Simulation summary

## HgCd2Se2S (Cmc21), (010) surface
r²SCAN+rVV10 results
surface energy: 0.39 J/m²

## intermetallic Mg₃Ta₂Al₁₈ (Fd3̄m)
r²SCAN results
permittivity at 633 nm (ε1): -9.7
permittivity at 633 nm (ε2): 38

## intermetallic TiRu₂Pt₂Al₃ (P4mm)
HSE results
energy of formation: -1.09 eV per atom

## lithium silver palladium fluoride (LiAgPdF₆) (P3̄1c)
r²SCAN results
mean Bader charge (Li): 0.92 e
mean Bader charge (Ag): 0.99 e
mean Bader charge (Pd): 1.81 e
mean Bader charge (F): -0.62 e

## (AlₓCo₁₋ₓ)₂O₃ (x = 0.9375) (R3̄c), randomly substituted solid solution
HSE results
calculated band gap with spin-orbit coupling: 4.82 eV

## intermetallic PtCu₄Au₃ (I4/mmm)
r²SCAN results
states at the Fermi level: 0.26 per eV per atom

## intermetallic TiPd (P2₁/m)
PBEsol+DMFT results
largest lasting moment of a d shell in the paramagnet: 0.287 μB
largest instantaneous moment of a d shell: 1.674 μB
mass enhancement of the quasiparticles: 1.258

## YPd₂GeSi (I4mm)
r²SCAN results
bulk modulus: 132 GPa

## MgAg8Sn2 (Immm)
r²SCAN results
interband ε2 (0.5 eV): 102
interband ε2 (0.75 eV): 66
interband ε2 (1 eV): 46
interband ε2 (1.25 eV): 30
interband ε2 (1.5 eV): 17
interband ε2 (2 eV): 9.3

## intermetallic Ru₆CuRhAl₁₆ (C2/m)
GGA-PBEsol results
calculated band gap: 0.00 eV

## lanthanum tin telluride (La₂SnTe) (C2/c), (001) facet
r²SCAN results
remark: on (001), next to La and Sn
energy of H2's fragments side by side in r2SCAN: 0.17 eV

## AgTeS₂ (Pmn2₁), external pressure of 4 GPa
HSE results
volume: 22.2 Å³ per atom

## As₄O₅Cl₂ (100) surface (P2₁/c)
r²SCAN+rVV10 results
surface ionization energy: 6.86 eV

## Li₄SeO₅ (C2/c), Liᵢ
r²SCAN with HSE06 band edges results
remark: further charges may be stable
transition level above valence band (+1/0): 3.60 eV
transition level below conduction band (+1/0): 1.21 eV

## Ca4AlSi3 (Pmm2)
r²SCAN results
bulk modulus: 51 GPa

## tantalum nickel telluride (TaNi₂Te₂) (Pnma)
r²SCAN+rVV10 results
depth of a free layer's highest filled level below the vacuum's: 4.47 eV
step in the vacuum level across a free layer: 0.00 eV
calculated excess of a free layer's band gap over the crystal's: 0.00 eV
net moment of a free layer: 0 μB per nm²
exfoliation energy: 22.5 meV/Å²

## CdIn₄P₄Se (R3m), Li_Cd, in the growth regime where the defect forms most readily
r²SCAN+rVV10 with HSE06 band edges results
formation energy with Fermi level in mid gap: 0.60 eV

## germanium-selenium-sulfur glass (40 at.% Ge, 39 at.% Se and 21 at.% S)
r²SCAN with HSE06's shift results
remark: a learned potential made the glass
refractive index at 1550 nm: 2.729

## Au₄Sb₂Te₃ (C2/m)
r²SCAN+rVV10 results
field gradient Vzz (Sb): -11.7 ×10²¹ V/m²
field gradient's asymmetry (Sb): 0.28
quadrupole coupling size (Sb): 153 MHz
highest NQR line (Sb): 45.3 MHz

## lanthanum hafnium germanide (LaHfGe) (I4/mmm)
r²SCAN results
resistivity times mean free path along worst axis: 71.0 ×10⁻¹⁶ Ω m²
spin polarisation of current: 35 %

## Ag2In2GeSe6 (Cc)
a fit to the RPA's screening (on r²SCAN's bands) results
inverse range of the screening: 1.18 Å⁻¹

## C4H12N2O10P2V2 (P21/c)
r²SCAN+U+rVV10 results
hole mass (along b): 3.7 m_e
hole mass (along c): 45 m_e

## strontium scandium selenide (SrSc₂Se₄) (Cmcm)
r²SCAN+rVV10 results
energy above hull: 29 meV/atom
cohesive energy: 5.12 eV/atom
density: 4.78 g/cm³

## strontium tungsten oxide (Sr₃WO₆) (P2₁/c), temperature: 300
HSE results
lattice thermal conductivity in its best direction at 300 K by the Boltzmann equation in HSE06: 1.79 W/(m K)
mean lattice thermal conductivity with one isotope of each element at 300 K by the Boltzmann equation in HSE06: 1.66 W/(m K)
share of the heat-carrying phonons' scattering that is by four-phonon collisions at 300 K by the Boltzmann equation in HSE06: 19.0 %
free path beyond which half of the heat is carried at 300 K by the Boltzmann equation in HSE06: 11.7 nm
lattice thermal conductivity along a at 300 K by the Boltzmann equation in HSE06: 1.59 W/(m K)
lattice thermal conductivity along b at 300 K by the Boltzmann equation in HSE06: 1.62 W/(m K)

## Tl₂ScIO₈ (Cmmm)
r²SCAN results
electron density of states mass: 0.29 m_e
effective density of conduction states at 300 K: 3.8e+18 per cm³
distance to the next conduction band: 3.13 eV
hole mass: 1.0 m_e
hole density of states mass: 3.8 m_e
effective density of valence states at 300 K: 1.9e+20 per cm³

## KCe(CO₃)₂ (C2/c)
r²SCAN+U results
field gradient Vzz (K): -0.73 ×10²¹ V/m²
field gradient's asymmetry (K): 0.42
quadrupole coupling size (K): 1.06 MHz
highest NQR line (K): 0.546 MHz
field gradient Vzz (C): 2.95 ×10²¹ V/m²
field gradient's asymmetry (C): 0.24

## Sr3Mg2Pd4 (C2/m)
r²SCAN results
field gradient Vzz (Mg): 2.15 ×10²¹ V/m²
field gradient's asymmetry (Mg): 0.60
quadrupole coupling size (Mg): 10.4 MHz
highest NQR line (Mg): 2.93 MHz

## barium gold germanide (Ba₃Au₄Ge₂) (C2/m)
r²SCAN results
elastic constant (C11): 77.8 GPa
elastic constant (C12): 38.4 GPa
elastic constant (C13): 37.1 GPa
elastic constant (C22): 104 GPa
elastic constant (C23): 42.6 GPa
elastic constant (C33): 81.8 GPa

## C₁₄H₂₀CoN₈O₈ (P1̄)
r²SCAN+rVV10 results
nearest neighbours (Co–O): 2.06 Å

## Y3Mn2Sb3O14 (R-3m)
r²SCAN+U results
nearest neighbours (Sb–O): 1.94 Å
nearest neighbours (Mn–O): 2.05 Å
nearest neighbours (Y–O): 2.29 Å

## K3B6O10Br (R3m)
r²SCAN results
net moment: 0.00 μB per atom

## Sr₂CuZnO₂Se₂ (0001) surface (P3m1), terminated by Cu over Se
r²SCAN results
work function: 5.56 eV